Simulation summary

compound  symmetry  method  colour CIELAB (L*)  colour CIELAB (a*)  colour CIELAB (b*)  colour CIELAB (C*)
InLiPdSc  F-43m  DFT-r2SCAN  72  7  -1  7
Au2Ga3Mg8  Cmmm  DFT-r2SCAN  89  0.00  7  7
In4NbTi5  P4/mmm  DFT-r2SCAN  77  1  2  2
BiInSn2  Pmmn  r²SCAN+rVV10  93  0.00  -1  1
Hf5Sc2Zr4  C2/m  DFT-r2SCAN  78  2  7  7
BiIn2  P6_3/mmc  r²SCAN+rVV10  90  0.00  -2  2
Hf4In5Zn2  P2/m  DFT-r2SCAN  78  0.00  1  1
AgBPd3  Pm-3m  DFT-r2SCAN  85  -1  6  6
Cu4Ge2Sc3Si2  Immm  DFT-r2SCAN  77  -1  2  2
Y6TeSe2S3  C2/m  DFT-r2SCAN  78  -1  28  28
CuRh2Zr  P4/mmm  DFT-r2SCAN  81  -3  -3  4
Ba2Ge2Si  C2/m  DFT-r2SCAN  69  2  0.00  2
G-phase Ni16Si7Ta6  -  DFT-r2SCAN  79  1  4  4
Ag2Ga5Mg  Pbam  DFT-r2SCAN  92  0.00  0.00  0.00
ZrTi2Ru  P4/mmm  DFT-r2SCAN  80  3  -1  3
CuGe4Pd2  R-3m  DFT-r2SCAN  85  -2  1  2
α-Ti  -  DFT-r2SCAN  82  2  3  4
STa2  P4/nmm  r²SCAN+rVV10  77  3  6  7
SrReO2N  Pmma  DFT-r2SCAN  67  0.00  5  5
CaGa5Rh  P4/mmm  DFT-r2SCAN  84  2  3  3
Ga3Mg2Pt2  C2/m  DFT-r2SCAN  80  1  3  3
Fe4MgNb  F-43m  DFT-r2SCAN  80  0.00  4  4
C2SSc6Se3  C2/m  DFT-r2SCAN  65  -6  -1  6
AuIn2Pt2  Immm  DFT-r2SCAN  75  1  -4  4
VPd4Pt4  I4/mmm  DFT-r2SCAN  89  0.00  3  3
TiNbSnC  P-3m1  DFT-r2SCAN  73  1  0.00  1
Cu5Ga2Ni  Pbam  DFT-r2SCAN  83  -2  2  3
SmNi2As2  P4/nmm  DFT-r2SCAN  76  -2  1  2
BiLaRh  P-62m  DFT-r2SCAN  75  1  -1  1
AsIn2Sr  Amm2  r²SCAN+rVV10  77  0.00  -3  3
Hf2Rh5Ti  Pbam  DFT-r2SCAN  77  0.00  2  2
GeNiTe  Pmn2_1  DFT-r2SCAN  82  0.00  0.00  0.00